| Formula | Space group | Theory | Remark | Result |
|---|---|---|---|---|
| AlBN2 | P3m1 | GGA-PBE | - | cell volume 33.40 Å³; number of formula units Z 1; volume per atom 8.351 Å³ |
| LaRhSi | P4/nmm | vdW-DF-cx | doubtful: it relaxed to a cell whose proportions differ from the given one's by over 8% | unit cell volume (6 atoms) 123.9 Å³ |
| BaAg₂SiTe₄ | I222 | r²SCAN+rVV10 | - | unit cell volume (Z = 2) 503.4 Å³ |
| Mn₃Ir | Pm3̄m | rMS-RPBEl | doubtful | unit cell volume (Z = 1) 46.78 Å³; volume per atom 11.69 Å³ |
| SrCaAu₂ | Fm3̄m | optPBE-vdW | - | volume of the conventional unit cell 422.0 Å³; number of atoms in the cell 16 |
| Ti₂Pd₈Ge | Immm | r²SCAN | - | volume of the conventional unit cell (Z = 2) 336.2 Å³ |
| Na2LiCo3O6 | C2/m | PET-OMat-S (machine-learned potential) | - | volume of the conventional unit cell (Z = 2) 220.9 Å³ |
| Hf₃ZrCN₃ | Pm3̄m | r²SCAN | - | cell volume (Z = 1) 95.40 Å³; volume per atom 11.93 Å³ |
| Cs₂CdI₂Cl₂ | I4/mmm | r²SCAN+rVV10 | - | cell volume V 531.2 Å³; number of atoms in the cell 14; volume per atom 37.94 Å³ |
| BaTeF6 | R-3m | r²SCAN | - | unit cell volume (hexagonal axes) 384.7 Å³; number of formula units Z 3 |
| Cu2InGaO4 | C2/m | MACE-MPA-0 (machine-learned potential) | - | unit-cell volume 206.6 Å³; number of atoms in the cell 16 |
| Cd₃SeS₂ | Cmc2₁ | Stillinger-Weber (force field) | - | unit cell volume 618.0 Å³; number of atoms in the cell 24 |
| Cu₄Co₅O₉ | Cm | r²SCAN+U | - | unit cell volume (36 atoms) 353.9 Å³ |
| ThPo | Pm-3m | r²SCAN | - | volume of the conventional unit cell 61.70 Å³; number of atoms in the cell 2; volume per atom 30.85 Å³ |
| caesium hexafluoroosmate(V) | R3̄ | LDA | - | conventional cell volume (hexagonal axes) 353.9 Å³; number of atoms in the cell 24; volume per atom 14.75 Å³ |
| Cd3HgZnTe5 | Cm | GGA-PBEsol | - | volume of the unit cell (20 atoms) 657.4 Å³; volume per atom 32.87 Å³ |